We ran HSE06 on LiFeGe2O6 (C2/c) and found that its ε_∞ is 3.63, its refractive index is 1.91, its Δn is 0.044, its reflectivity below the band gap is 0.097 and its α_el is 12.2 Å³ per formula unit.

When RaBiBS4 (C2/m) is calculated with r2SCAN+rVV10, the DOS effective mass m_d* of the conduction band is 3.3 m0, the effective density of states for electrons at T = 300 K is 1.5e+20 per cm³, the energy difference between the first and second conduction bands is 0.05 eV, the effective mass of holes is 1.2 m0, the valence-band density-of-states effective mass is 1.6 m0 and the effective density of states in the valence band at 300 K is 5.3e+19 per cm³.

Experimentally, ScAs (Fm-3m) has a formation enthalpy of -268 kJ/mol, or -1.39 eV/atom (298 K). When hexagonal scandium monoarsenide (P-6m2, no. 187) is calculated with r2SCAN, the heat of formation is -1.28 eV/atom.

We ran r2SCAN+rVV10 on monoclinic CsCr5Te8 (C2/m, no. 12) and found that its 46 component of the elastic stiffness tensor in Voigt notation is 5.4 GPa.

We ran r2SCAN on orthorhombic CaRhIn2 (Cmcm, no. 63) and found that its reflectance at a wavelength of 450 nm is 45 %, its reflectance at a wavelength of 550 nm is 48 %, its reflectance at a wavelength of 633 nm is 56 % and its reflectance at a wavelength of 650 nm is 57 %.

When orthorhombic Sr2BiAlSe5 (Cmc21, no. 36) (for T = 600 K) is calculated with r2SCAN+rVV10, the median velocity of phonons carrying heat along the worst-conducting direction is 1.4 km s⁻¹ and the median lifetime of the phonons responsible for heat conduction along the hardest heat-flow direction is 7.5 ps.

We ran HSE06 on a neutral F monovacancy (site 1 of 4) in monoclinic Cs2PaF7 (C2/c, no. 15) (pure-element reservoirs, 40-atom supercell) (remark: doubtful: it includes the strain energy of another functional's geometry) and found that its formation enthalpy is 4.58 eV.

We ran r2SCAN with spin–orbit coupling on monoclinic MgTiI4 (P2/m, no. 10) and found that its μ_orb of Ti (spins ∥ b) is -0.013 μ_B.

We ran r2SCAN on amorphous Si69Zr21Y10 oxynitride with 61% N (remark: a learned potential made the glass) and found that its DC dielectric constant is 12.1.

We ran HSE06 on K2TlPO4 (I-42m) and found that its lowest zone-centre optic mode frequency (negative when imaginary) is -75.28 cm^-1.

When tetragonal CuFeTeO6 (P42nm, no. 102) is calculated with r2SCAN+U, the calculated slope of the minimum direct gap vs. ln(V/V_0) is -5.20 eV, the log-log slope of magnetic moment versus volume is 0.10 and the incompressibility K is 194 GPa.

When a defect pair of a Be atom occupying a Si lattice site and a Mg atom occupying a Si lattice site in 4H-carborundum is calculated with HSE06 (remark: Be_Si–Mg_Si(-4) may not be converged; shallow levels aren't counted), the minimum stable charge is -4 e.

We ran r2SCAN+rVV10 on Sb2Po2S (R-3m) and found that its real part of the dielectric function at 633 nm is 14 and its dielectric loss factor ε″ at 633 nm wavelength is 48.

We ran r2SCAN on rhombohedral Li2SiWO6 (R-3, no. 148) (R-3 ordered phase, 0% dissimilar pairs) and found that its heat of formation is -2.29 eV/atom.

We ran r2SCAN and r2SCAN+rVV10 on monoclinic Ge2SiSe6 (C2/c, no. 15) and found that its ε(0) is 9.7.

We ran r2SCAN on CuHg2BS4 (I-4) and found that its calculated density is 6.52 g/cm3, its decomposition energy ΔE_d (compound minus competing phases) is 34 meV atom⁻¹ and its E_coh per atom is 3.16 eV/atom.